La5Sn2Si2 (space group Cmce) by r2SCAN => Fermi-level density of states 0.34 per eV per atom
TaRh<sub>2</sub> intermetallic (space group C2/m, no. 12) by r2SCAN => Fermi-level density of states 0.64 per eV per atom
AgNaSbBr<sub>6</sub> (space group P312, no. 149) by r2SCAN+rVV10 => Fermi-level density of states 0.59 per eV per atom
V<sub>5</sub>RuGa<sub>2</sub> intermetallic (space group P-4m2, no. 115) by r2SCAN => Fermi-level density of states 1.04 per eV per atom
ScMoAl<sub>2</sub> intermetallic (space group Immm, no. 71) by r2SCAN => Fermi-level density of states 0.30 per eV per atom
MgNi<sub>2</sub>Ir intermetallic (space group Cmmm, no. 65) by r2SCAN => Fermi-level density of states 0.85 per eV per atom
Sr4AgAuN (space group Cmcm) by r2SCAN => Fermi-level density of states 0.44 per eV per atom
LaCoC<sub>2</sub> (lanthanum cobalt carbide) (space group Cc, no. 9) by r2SCAN => Fermi-level density of states 0.083 per eV per atom
TiNbGe (titanium niobium germanide) (space group I4/mmm, no. 139) by r2SCAN => Fermi-level density of states 0.53 per eV per atom
Zr3RuIr2 (space group Cmmm) by r2SCAN => Fermi-level density of states 0.67 per eV per atom
ScTiRh intermetallic (space group P4/nmm, no. 129) by r2SCAN => Fermi-level density of states 0.54 per eV per atom
ordered Ba<sub>3</sub>SbI<sub>1.5</sub>Br<sub>0.5</sub> (space group C2/m, no. 12) by r2SCAN+rVV10 => Fermi-level density of states 0.40 per eV per atom
TlCoTc<sub>2</sub>O<sub>8</sub> (thallium cobalt technetium oxide) (space group C2/m, no. 12) by r2SCAN+U => Fermi-level density of states 0.24 per eV per atom
Y<sub>2</sub>Co<sub>2</sub>Zn intermetallic (space group P4/mbm, no. 127) by r2SCAN => Fermi-level density of states 0.84 per eV per atom
Zr<sub>4</sub>Rh<sub>12</sub>P (zirconium rhodium phosphide) (space group Im-3m, no. 229) by r2SCAN => Fermi-level density of states 0.76 per eV per atom
TiSnS<sub>4</sub> (titanium tin sulfide) (space group P2/m, no. 10) by r2SCAN+rVV10 => Fermi-level density of states 0.059 per eV per atom
Ru<sub>4</sub>PdGa<sub>5</sub> intermetallic (space group P4/mmm, no. 123) by r2SCAN => Fermi-level density of states 0.61 per eV per atom
Ag<sub>2</sub>CuCl<sub>6</sub> (silver copper chloride) (space group P2<sub>1</sub>/c, no. 14) by r2SCAN+U+rVV10 => Fermi-level density of states 0.054 per eV per atom
Li<sub>2</sub>CoIn<sub>8</sub> intermetallic (space group P4/mmm, no. 123) by r2SCAN => Fermi-level density of states 0.35 per eV per atom
CrMn<sub>6</sub>P<sub>4</sub> (chromium manganese phosphide) (space group P-6m2, no. 187) by r2SCAN => Fermi-level density of states 0.34 per eV per atom
TiNbC (titanium niobium carbide) (space group P3m1, no. 156) by r2SCAN => Fermi-level density of states 0.56 per eV per atom
MgAuAl<sub>2</sub> intermetallic (space group Cmcm, no. 63) by r2SCAN => Fermi-level density of states 0.31 per eV per atom
CaYNi2P2 (space group P-3m1) by r2SCAN => Fermi-level density of states 0.27 per eV per atom
V4Cr3Pt (space group P4/mmm) by r2SCAN => Fermi-level density of states 0.64 per eV per atom